First-principles data

Formula; Space group; Theory; Remark; Result
FeNaAs₂O₆; R3; GGA-PBEsol; not the ground state; "unit cell volume (hexagonal axes) 370.1 Å³; number of formula units Z 3"
AgNiAs; F4̄3m; HSE12; -; "unit cell volume 192.4 Å³; number of atoms in the cell 12"
Eu₂CH₂; P3̄m1; r²SCAN; -; "unit cell volume (Z = 1) 79.45 Å³; volume per atom 15.89 Å³"
FeLaO₃; R3m; PET-OMat-S (machine-learned potential); -; unit cell volume (hexagonal axes, Z = 3) 189.2 Å³
W₂Ti₃O₁₁Cl₂; P2₁; r²SCAN; -; "unit cell volume 535.7 Å³; number of atoms in the cell 36; volume per atom 14.88 Å³"
TiGe2; Immm; GGA-PBE; -; "unit cell volume 98.13 Å³; number of formula units Z 2"
GaCu₃Au₄; Fmmm; SevenNet-l3i5 (machine-learned potential); doubtful: it relaxed to a cell whose proportions differ from the given one's by over 8%; "unit cell volume 495.7 Å³; number of formula units Z 4"
ScYCTe; P3̄m1; GGA-PBEsol; -; "unit cell volume 156.6 Å³; number of formula units Z 2"
In₃Mg₅Ba₂; P4̄m2; r²SCAN; -; "unit cell volume (Z = 1) 305.9 Å³; volume per atom 30.59 Å³"
KAc2US6; R3; r²SCAN+rVV10; -; "unit cell volume (hexagonal axes) 902.4 Å³; number of atoms in the cell 30; volume per atom 30.08 Å³"
ScTiO3; R-3c; DFT-LDA; -; unit cell volume (hexagonal axes, 30 atoms) 309.3 Å³
D019 Fe₃Ge; P6₃/mmc; r²SCAN; -; unit cell volume (8 atoms) 98.16 Å³
LaLiSb₂; P4/nmm; GGA-PBEsol; -; "unit cell volume 204.8 Å³; number of atoms in the cell 8; volume per atom 25.60 Å³"
PtVHf₂Si₄; Pm; PET-MAD-S 1.6 (machine-learned potential); -; unit cell volume (8 atoms) 125.9 Å³
TlTaWO6; Ima2; r²SCAN+rVV10; -; unit cell volume (Z = 4) 558.0 Å³
AlNb₂C MAX phase; -; PET-OMAD-S (machine-learned potential); -; "unit cell volume 114.7 Å³; number of atoms in the cell 8"
BiAl₈As₇; F4̄3m; r²SCAN; -; "unit cell volume (Z = 4) 1531 Å³; volume per atom 23.92 Å³"
OsSbSe; P21/c; PET-OMat-S (machine-learned potential); -; "unit cell volume 246.9 Å³; number of atoms in the cell 12; volume per atom 20.57 Å³"
Mo4S4Se3Te; Pm; rev-vdW-DF2; -; unit cell volume (12 atoms) 237.8 Å³
SnPd₂Cu; P4/mmm; GGA-PBEsol; -; unit cell volume (Z = 1) 60.30 Å³
TlNaO₂; I4₁/amd; GGA-PBEsol; -; "unit cell volume (16 atoms) 215.3 Å³; volume per atom 13.46 Å³"
Zn₁₅Pt₂La₂; R3̄m; r²SCAN; -; "unit cell volume (hexagonal axes) 932.0 Å³; number of atoms in the cell 57"
AlGaSb₂; P4̄m2; r²SCAN+rVV10; -; "unit cell volume 115.3 Å³; number of formula units Z 1"
GeV₂S₄; Fd3̄m; r²SCAN; -; "unit cell volume (56 atoms) 1037 Å³; volume per atom 18.51 Å³"
ε-NiIn; P6/mmm; r²SCAN; -; unit cell volume (Z = 3) 102.1 Å³
Ti₂NbO₆; P3̄m1; GGA-PBE; -; "unit cell volume 88.35 Å³; number of formula units Z 1"
SnIrMgLi; F4̄3m; r²SCAN; -; unit cell volume (16 atoms) 258.9 Å³
Al₃Ni₂Li₃O₈; R3̄m; r²SCAN; -; "unit cell volume (hexagonal axes) 399.8 Å³; number of atoms in the cell 48"
Al₄FeHf; Pmma; r²SCAN; -; "unit cell volume 187.6 Å³; number of atoms in the cell 12; volume per atom 15.63 Å³"
W₃Te₄; R3̄; r²SCAN+rVV10; -; "unit cell volume (hexagonal axes) 1079 Å³; number of atoms in the cell 42; volume per atom 25.69 Å³"
Ni₅Ir₄; I4/mmm; PET-OMat-S (machine-learned potential); -; "unit cell volume (18 atoms) 226.0 Å³; volume per atom 12.55 Å³"
C54-TiSi₂; -; PET-MAD-S 1.6 (machine-learned potential); -; "unit cell volume 332.5 Å³; number of atoms in the cell 24"